Calculated properties

| Formula | Symmetry | Case | Functional | Remark | Total magnetic moment per atom [μB/atom] | observed |
|---|---|---|---|---|---|---|
| Cs2CuMnI5Cl | No. 42 | two-up, one-down spin sequence | r²SCAN | - | 0.13 | - |
| CuAlCr4S8 | No. 216 | - | r²SCAN | - | 0.00 | - |
| Fe10OF19 | No. 1 | - | r²SCAN+U | - | 0.03 | - |
| ZrReSi | No. 91 | - | r²SCAN | - | 0.00 | - |
| NiPtF6 | No. 225 | - | r²SCAN | - | 0.00 | NiPtF6 (phase not stated): saturation moment per atom 0.138 μB (4.2 K) |
| γ-titanium aluminide | - | - | r²SCAN+D4 | in its own antiferromagnetic order | 0.00 | - |
| Sr4NiCoFe2O12 | No. 8 | - | r²SCAN+U | - | 0.55 | - |
| La5GdTh8Pu | No. 156 | - | r²SCAN | - | 0.00 | - |
| divanadium carbide | No. 60 | - | r²SCAN | - | 0.00 | - |
| CdSc8S4 | No. 87 | - | r²SCAN | - | 0.00 | - |
| MnPdPt2 | P4/mmm | - | r²SCAN | - | 1.19 | - |
| CaPbTi2O6 | Amm2 | - | GGA-PBEsol | - | 0.00 | - |